Computed values

Task: estimate the r²SCAN result for Sr2Sc2O5 in Ima2, No. 46.
Answer: unit cell volume 536.0 Å³ and number of atoms in the cell 36

Task: estimate the PBEsol result for ordered Ba0.8Ca0.2Se in R-3m, No. 166.
Answer: unit cell volume (hexagonal axes) 990.3 Å³, number of atoms in the cell 30 and volume per atom 33.01 Å³

Q: What does r²SCAN give for ScZrAl2 in Amm2, No. 38?
A: The unit-cell volume is 158.3 Å³ and the number of atoms in the cell is 8.

Q: What does r²SCAN give for NaBa2PuO6 in Fm-3m?
A: The conventional cell volume (40 atoms) is 618.8 Å³ and the volume per atom is 15.47 Å³.